{"compound": "hexagonal ZnTiO3", "system": "+2.4% biaxial strain in the (0001) plane", "method": "PET-OMat-S (machine-learned potential)", "mean atomic volume [Å³ per atom]": 11.0}
{"compound": "Lu2WO6", "space_group": "P2/c", "system": "zirconium dopant on a lutetium site, site 4g at 0.3 0.32 0.92", "method": "r²SCAN with HSE06 band edges", "remark": "further charges may be stable", "unpaired electron count at charge +1": 0.00, "unpaired electron count at charge 0": 1}
{"compound": "K3Mn2I8", "space_group": "R-3m", "method": "r²SCAN+U+rVV10", "unsigned on-site spin magnetic moment (Mn, w/ SOC) [μ_B]": 4.39, "total ms (with SOC) [μB per formula unit]": 9.04}
{"compound": "Fm-3m PbTe(100) on Pa-3 RuTe2(100)", "method": "r²SCAN+rVV10", "interfacial work of separation [J m-2]": 0.883, "shortest nearest-neighbour distance across the interface [Å]": 2.76, "interface dipole Δ [eV]": -0.885}
{"compound": "Hf2SnS2Se4", "space_group": "P3m1", "system": "+2% uniaxial strain along [11-20]", "method": "MACE-MPA-0+D3(BJ) (machine-learned potential)", "remark": "without LO-TO splitting", "top zone-centre optical mode [cm-1]": 307}
{"compound": "BaPtAl4Ge2", "space_group": "R-3m", "method": "DFT (r2SCAN)", "reflectance at 450 nm [%]": 44, "reflectance at 550 nm [%]": 48, "reflectance at 633 nm [%]": 46, "reflectance at 650 nm [%]": 44}
{"compound": "Ca2Cu3", "space_group": "P-3m1", "method": "WC", "minimum optical phonon frequency ω_min at the Γ point (imaginary modes negative) [cm-1]": 91.59}
{"compound": "KMnCmWO6", "space_group": "P2_1", "method": "r²SCAN+U", "me* [m_0]": 1.60}